r2SCAN+rVV10 with HSE06 band edges run on monolayer ZrS3 stacked on monolayer SnSe2 (remark: this method failed a lab check: barrier for holes) finished: valence band lineup (SnSe2 measured from ZrS3) = 0.174 eV
r2SCAN+rVV10 with HSE06 band edges run on monolayer PbI2 stacked on monolayer SiH (remark: this method failed a lab check: barrier for holes) finished: valence band lineup (SiH measured from PbI2) = 1.23 eV
r2SCAN+rVV10 with HSE06 band edges run on monolayer Mo0.25W0.75Te2 stacked on monolayer ZrS2 (remark: unreliable, as it has next to no gap; this method failed a lab check: barrier for holes) finished: valence band lineup (ZrS2 measured from Mo0.25W0.75Te2) = -1.934 eV
r2SCAN+rVV10 with HSE06 band edges run on monolayer PdSe2 stacked on monolayer PtSSe (remark: this method failed a lab check: barrier for holes) finished: valence band lineup (PtSSe measured from PdSe2) = -0.034 eV
r2SCAN+rVV10 with HSE06 band edges run on monolayer CdBr2 stacked on monolayer MoSi2N4 (remark: this method failed a lab check: barrier for holes) finished: valence band lineup (MoSi2N4 measured from CdBr2) = 1.96 eV
r2SCAN+rVV10 with HSE06 band edges run on monolayer In2Se3-oct stacked on monolayer TiNBr (remark: this method failed a lab check: barrier for holes) finished: valence band lineup (TiNBr measured from In2Se3-oct) = -0.034 eV
r2SCAN+rVV10 with HSE06 band edges run on HfSe2 on Mo0.75W0.25Se2 (remark: this method failed a lab check: barrier for holes) finished: valence band lineup (Mo0.75W0.25Se2 measured from HfSe2) = 0.318 eV
r2SCAN+rVV10 with HSE06 band edges run on BiOCl on WS2 (remark: this method failed a lab check: barrier for holes) finished: valence band lineup (WS2 measured from BiOCl) = 2.32 eV
r2SCAN+rVV10 with HSE06 band edges run on monolayer WTeSe stacked on monolayer WSe2 (remark: this method failed a lab check: barrier for holes) finished: valence band lineup (WSe2 measured from WTeSe) = 0.144 eV
r2SCAN+rVV10 with HSE06 band edges run on monolayer Bi2Te3 stacked on monolayer In2Se3-down (remark: this method failed a lab check: barrier for holes) finished: valence band lineup (In2Se3-down measured from Bi2Te3) = 0.144 eV
r2SCAN+rVV10 with HSE06 band edges run on MoO3 on Bi2Se3 (remark: unreliable, as it has next to no gap; this method failed a lab check: barrier for holes) finished: valence band lineup (Bi2Se3 measured from MoO3) = 2.65 eV
r2SCAN+rVV10 with HSE06 band edges run on monolayer PtTeS stacked on monolayer PtSSe (remark: this method failed a lab check: barrier for holes) finished: valence band lineup (PtSSe measured from PtTeS) = 0.257 eV